{"formula": "TaNbInB", "sg": "P-3m1", "xc": "r²SCAN", "unit cell volume [Å³]": 130.9, "number of formula units Z": 2}
{"formula": "Ag3 Al2 Mg6 Te12 Zn1", "sg": "I-42m", "xc": "r²SCAN", "cell volume V (48 atoms) [Å³]": 1544}
{"formula": "CaSrZr2O6", "sg": "P4/mmm", "xc": "PBEsol", "unit-cell volume [Å³]": 139.5, "number of atoms in the cell": 10, "volume per atom [Å³]": 13.95}
{"formula": "Th3Pt3Bi4", "sg": "I-43d", "xc": "r²SCAN", "cell volume [Å³]": 1030, "number of atoms in the cell": 40}
{"formula": "Bi1 O4 P1", "sg": "Cmcm", "xc": "r²SCAN", "unit cell volume [Å³]": 322.3, "number of formula units Z": 4, "volume per atom [Å³]": 13.43}
{"formula": "Al1 Ga3 P4", "sg": "P-43m", "xc": "PBE", "cell volume [Å³]": 166.8, "number of formula units Z": 1}
{"formula": "K4 S1 Se1", "sg": "P4/mmm", "xc": "mBEEF", "unit-cell volume (6 atoms) [Å³]": 217.2, "volume per atom [Å³]": 36.20}
{"formula": "GaAl2Sb3", "sg": "P3m1", "xc": "r2SCAN+D3(BJ)-ATM+SOC", "unit cell volume (6 atoms) [Å³]": 173.4}
{"formula": "RuRhPd", "sg": "P4/nmm", "xc": "r²SCAN", "unit cell volume [Å³]": 84.24, "number of atoms in the cell": 6}
{"formula": "Br3 Cl4 Cs4 Ge2 I1", "sg": "Amm2", "xc": "MACE-MPA-0 (machine-learned potential)", "cell volume (28 atoms) [Å³]": 1090}
{"formula": "Lu1 O6 Ta1 Ti1", "sg": "P2₁/c", "xc": "HSE06", "cell volume V (36 atoms) [Å³]": 415.1}
{"formula": "Hf2Nb3RuN6", "sg": "Amm2", "xc": "PBEsol", "conventional cell volume (Z = 2) [Å³]": 259.7, "volume per atom [Å³]": 10.82}
{"formula": "Cu1 F6 Si1", "sg": "P-1", "xc": "SevenNet-l3i5 (machine-learned potential)", "conventional cell volume [Å³]": 91.29, "number of formula units Z": 1, "volume per atom [Å³]": 11.41}
{"formula": "Ba1 Fe2 O1 S2", "sg": "Pmmn", "xc": "r²SCAN", "unit-cell volume [Å³]": 246.6, "number of formula units Z": 2}
{"formula": "Mo3 Se6 Ta1 Te2", "sg": "Cm", "xc": "r2SCAN+D3(BJ)", "volume of the unit cell [Å³]": 530.0, "number of atoms in the cell": 24, "volume per atom [Å³]": 22.08}
{"formula": "Mg2 O8 V3", "sg": "C2/m", "xc": "r2SCAN+U", "volume of the unit cell [Å³]": 274.8, "number of atoms in the cell": 26}
{"formula": "As2 Ba2 Sr1", "sg": "P2₁/c", "xc": "r2SCAN+rVV10", "cell volume (20 atoms) [Å³]": 744.6}
{"formula": "GeSn4C", "sg": "P3m1", "xc": "PBEsol", "unit-cell volume [Å³]": 156.0, "number of formula units Z": 1, "volume per atom [Å³]": 26.00}
{"formula": "InAl2N3", "sg": "Cm", "xc": "PBE", "cell volume V [Å³]": 294.2, "number of atoms in the cell": 24}
{"formula": "Cd1 Pb1 Te2", "sg": "R-3m", "xc": "r2SCAN+rVV10", "unit-cell volume (hexagonal axes) [Å³]": 369.1, "number of formula units Z": 3}
{"formula": "Fe", "sg": "Fm-3m", "xc": "PBE", "remark": "doubtful", "cell volume (4 atoms) [Å³]": 41.40}
{"formula": "TiTaNb2Ni8", "sg": "R3m", "xc": "r²SCAN", "volume of the conventional unit cell (hexagonal axes) [Å³]": 452.8, "number of formula units Z": 3}
{"formula": "InAlB2Sb4", "sg": "I-42m", "xc": "LAK", "cell volume [Å³]": 414.7, "number of formula units Z": 2}
{"formula": "N3 Nb2 Ta1", "sg": "R32", "xc": "r²SCAN", "unit cell volume (hexagonal axes) [Å³]": 195.2, "number of atoms in the cell": 18}